Computed values

compound; symmetry; system; theory; energy above the competing phase assemblage at the GGA-PBEsol level [meV/atom]
BaMnON; P4/nmm; compare: mixture; PBEsol against the same mixture; 22
PbSnTe4; P3m1; compare: mixture; PBEsol against the same mixture; 101
Ba3Ho2O6; R-3c; compare: mixture; PBEsol against the same mixture; 18
PdCuSn; P6_3/mmc; compare: mixture; PBEsol against the same mixture; 152